{"formula": "Ni6AlTe2", "sg": "I4mm", "xc": "r²SCAN", "conventional cell volume (18 atoms) [Å³]": 257.9}
{"formula": "Cr2Co2Ni3Pt", "sg": "Fmmm", "xc": "HSE", "remark": "doubtful: the cell isn't fully relaxed", "conventional cell volume [Å³]": 419.4, "number of atoms in the cell": 32}
{"formula": "RbLiO", "sg": "P63/mmc", "xc": "MACE-MPA-0 (machine-learned potential)", "conventional cell volume [Å³]": 95.28, "number of formula units Z": 2}
{"formula": "GdAg16Cd7InSn7Te16Se16", "sg": "Cmm2", "xc": "r²SCAN+rVV10", "conventional cell volume [Å³]": 3840, "number of atoms in the cell": 128}
{"formula": "Ca2SnZrO6", "sg": "Fm-3m", "xc": "MACE-MPA-0 (machine-learned potential)", "conventional cell volume [Å³]": 557.2, "number of formula units Z": 4}
{"formula": "K2SrBe2F8", "sg": "R-3m", "xc": "r²SCAN", "conventional cell volume (hexagonal axes, 39 atoms) [Å³]": 509.7}
{"formula": "tetragonal PbTiO3", "sg": "P4mm", "xc": "DFT-LDA", "conventional cell volume [Å³]": 60.61, "number of formula units Z": 1, "volume per atom [Å³]": 12.12}
{"formula": "Bi4O5Te", "sg": "P1", "xc": "r²SCAN+rVV10", "conventional cell volume [Å³]": 380.0, "number of atoms in the cell": 20}
{"formula": "C12H42Cl14N6Pb", "sg": "P-1", "xc": "r²SCAN+rVV10", "conventional cell volume (Z = 1) [Å³]": 834.0}
{"formula": "In4BSb5", "sg": "R-3m", "xc": "PET-MAD-S 1.6 (machine-learned potential)", "conventional cell volume (hexagonal axes) [Å³]": 764.3, "number of formula units Z": 3}
{"formula": "Ti3Pd5", "sg": "P4/mmm", "xc": "PET-OMAD-S (machine-learned potential)", "conventional cell volume (8 atoms) [Å³]": 120.2}
{"formula": "ordered Cd0.5Zn0.5Te", "sg": "P4/mmm", "xc": "PET-OMat-S (machine-learned potential)", "conventional cell volume (4 atoms) [Å³]": 106.8, "volume per atom [Å³]": 26.69}
{"formula": "SrPt2Cd4", "sg": "P42/mnm", "xc": "r²SCAN+rVV10", "conventional cell volume (14 atoms) [Å³]": 301.4}
{"formula": "MgZnSe2", "sg": "Pmn21", "xc": "GGA-PBEsol", "conventional cell volume [Å³]": 193.8, "number of formula units Z": 2}
{"formula": "HfSn2SiO8", "sg": "P-1", "xc": "GGA-PBEsol", "conventional cell volume [Å³]": 124.0, "number of formula units Z": 1}
{"formula": "PaCl4", "sg": "I41/amd", "xc": "SevenNet-0 (machine-learned potential)", "conventional cell volume [Å³]": 552.5, "number of atoms in the cell": 20}
{"formula": "Ti2Pb", "sg": "Cmcm", "xc": "GGA-PBEsol", "conventional cell volume (12 atoms) [Å³]": 222.3}
{"formula": "CdGa4Bi4Se", "sg": "R3m", "xc": "HSE", "conventional cell volume (hexagonal axes) [Å³]": 944.9, "number of formula units Z": 3, "volume per atom [Å³]": 31.50}
{"formula": "Na3Cu3P2", "sg": "R-3m", "xc": "HSEsol", "conventional cell volume (hexagonal axes, Z = 3) [Å³]": 439.4}
{"formula": "InSi2VO8", "sg": "I-4m2", "xc": "SevenNet-l3i5 (machine-learned potential)", "conventional cell volume [Å³]": 252.0, "number of atoms in the cell": 24}
{"formula": "LiHfPtGa", "sg": "F-43m", "xc": "r²SCAN+rVV10", "conventional cell volume (16 atoms) [Å³]": 244.2}
{"formula": "ordered Hf0.5Ti0.5Ni", "sg": "P21/m", "xc": "GGA-PBEsol", "conventional cell volume (8 atoms) [Å³]": 116.1}
{"formula": "ScSbGa4Al2N8", "sg": "I-4m2", "xc": "GGA-PBE", "conventional cell volume [Å³]": 406.1, "number of atoms in the cell": 32, "volume per atom [Å³]": 12.69}
{"formula": "RaAlGeH", "sg": "P3m1", "xc": "r²SCANh", "conventional cell volume [Å³]": 91.36, "number of atoms in the cell": 4}